Task: estimate the DFT (LDA) result for ZnBeS2 in Pmn21 (remark: doubtful: it includes the strain energy of another functional's geometry).
Answer: relative total energy (I-42d phase taken as zero) 12.07 meV/atom